{"compound": "orthorhombic intermetallic Ca₃Au₉Sn₂", "space_group": "No. 71", "method": "r2SCAN", "ħω_p [eV]": 4.24, "root-mean-square Fermi velocity [×10⁵ m/s]": 6.67, "ρ·λ [×10⁻¹⁶ Ω m²]": 19.6, "min. plasma freq. [eV]": 3.66, "largest principal value of ω_p [eV]": 5.04, "resistivity × MFP along the best axis [×10⁻¹⁶ Ω m²]": 14.9}